Crystal; Symmetry; Theory; Result
lead ruthenium oxide (Pb₃Ru₃O₁₀); P23, no. 195; DFT (r2SCAN); unit cell volume (64 atoms) 844.2 Å³
Cd8Si8Sb15As; C2; HSEsol; "unit cell volume 1850 Å³; number of formula units Z 2"